cubic HfZrMnRh (F-43m) by r²SCAN => volume of the unit cell (16 atoms) 265.6 Å³, volume per atom 16.60 Å³
monoclinic SrInGe (C2/m) by r²SCAN => volume of the unit cell (12 atoms) 326.3 Å³